Crystal & Symmetry & Functional & Result \\
\hline
tetragonal ordered Ga$_{0.5}$Al$_{0.5}$Sb & I$\bar{4}$2d, tetragonal & PET-OMAD-S (machine-learned potential) & lowest optical phonon at the zone centre (negative if imaginary) 59.51 cm⁻¹; mean linear thermal expansion coefficient at 300 K 5.554 10⁻⁶/K; mean Grüneisen parameter at 300 K 0.600; heat capacity at constant pressure at 300 K 46.74 J/(mol K); entropy at 298.15 K 72.32 J/(mol K) \\
orthorhombic CaRhIr & Cmcm, orthorhombic & r2SCAN, harmonic & ratio of the lowest phonon gap's upper edge to its lower (1 if there is no gap) by r2SCAN 1; zero-point energy by r2SCAN 28.7 meV per atom; vibrational entropy at 298 K by r2SCAN 103.8 J/(mol K) \\